DFT results

| Crystal | Space group | Theory | Volume [A^3/atom] |
|---|---|---|---|
| Sr5SSe4 | I4/mmm | PBEsol | 29.1 |
| monoclinic Sc2RhO5 | C2/c, no. 15 | r2SCAN | 11.6 |